Simulation summary

Ca2Ag5Zn2 (space group P4/mmm, no. 123) by r2SCAN => shear modulus G 16.4 GPa, elastic modulus 45.2 GPa, Poisson's ratio (μ) 0.38, theoretical density 6.87 g/cm^3, B 63.8 GPa, universal anisotropy factor AU 0.99
Cs8(SH)4(SeH)3F (space group Pm, no. 6) by r2SCAN+rVV10 => shear modulus G 9 GPa, elastic modulus 23 GPa
Pb2HfO4 (space group R-3m, no. 166) by r2SCAN+U => shear modulus G 13 GPa, elastic modulus 33 GPa
TiNbO4 (space group Cmmm, no. 65) by r2SCAN+U => shear modulus G 97.8 GPa, elastic modulus 253 GPa, Poisson's ratio (μ) 0.29, theoretical density 5.03 g/cm^3, B 203 GPa, universal anisotropy factor AU 1.9
ordered Sc2BiSb0.5As0.5 (space group P2/m, no. 10) by r2SCAN+rVV10 => shear modulus G 42.5 GPa, elastic modulus 107 GPa, Poisson's ratio (μ) 0.26, theoretical density 6.69 g/cm^3, B 73.6 GPa, universal anisotropy factor AU 0.87
ZrNi2As (space group P63/mmc, no. 194) by r2SCAN => shear modulus G 71.6 GPa, elastic modulus 189 GPa, Poisson's ratio (μ) 0.32, theoretical density 8.28 g/cm^3, B 174 GPa, universal anisotropy factor AU 0.17
SrTiAsF (space group P4/nmm, no. 129) by r2SCAN => shear modulus G 38.1 GPa, elastic modulus 96.2 GPa, Poisson's ratio (μ) 0.26, theoretical density 4.80 g/cm^3, B 66.7 GPa, universal anisotropy factor AU 0.09
Gd4RhCd (space group F-43m, no. 216) by r2SCAN => shear modulus G 27.5 GPa, elastic modulus 71.3 GPa, Poisson's ratio (μ) 0.29, theoretical density 8.69 g/cm^3, B 58.0 GPa, universal anisotropy factor AU 0.00